rhombohedral Ni₂SbTe₂ (space group R3m, #160) | phonons alone in PBEsol, at 300 K | mean free path of electrons at 300 K: 6.4 nm